DFT results

Calculations on Pb and Sn on each other's sites in lead tin telluride (Pb7SnTe8) [Fm-3m, no. 225] (charge: 0) with r2SCAN+rVV10 yield a formation energy of a close antisite pair of 0.00 eV. Calculations on Ag2BeSiS4 [I-4, no. 82] with DFT-r2SCAN yield an E_above_hull of 0.0 meV/atom, a cohesive energy of 3.91 eV atom⁻¹ and a density of 4.14 g cm⁻³. Calculations on W2As4S7 [R3] with r2SCAN+rVV10 yield a formation energy per atom of -0.47 eV atom⁻¹. Calculations on francium gold hydride (FrAuH3) [I4/mmm, no. 139] with DFT-r2SCAN yield a hole effective mass in the ab plane of 0.59 m_e and an effective hole mass along the crystallographic c axis of 6.1 m_e. Calculations on Rb6BaCa4Zr3O14 [C2] with DFT-r2SCAN yield a formation energy per atom of -2.80 eV atom⁻¹. With DFT-r2SCAN, we obtain for Heusler ScPt2Sn (remark: has imaginary modes; without LO-TO splitting) a highest-frequency Γ mode without LO–TO splitting of 209 cm⁻¹. With DFT-r2SCAN, we obtain for RbTlGa2F8 [I-4] a volume of 17.4 Å³ per atom. With DFT-r2SCAN, we obtain for SrPd3Ag2 [P6/mmm] a plasma frequency of 4.4 eV, a r.m.s. band velocity at the Fermi level of 0.65 ×10⁶ m/s, an ω_log of 8.0 meV, an α²F(ω)/ω-weighted RMS phonon energy of 10 meV, a λ⟨ω²⟩ of 24 meV² and a phonon energy ħω where cumulative λ(ω) reaches λ/2 of 7.1 meV.